Computed values

PET-OMAD-S (machine-learned potential) predicts that hexagonal ZrSiC2 in No. 186 has a unit cell volume (Z = 2) of 105.9 Å³ and a volume per atom of 13.24 Å³.

r²SCAN+rVV10 predicts that monoclinic strontium pyrophosphate in No. 15 has a unit cell volume of 569.4 Å³ and a number of atoms in the cell of 44.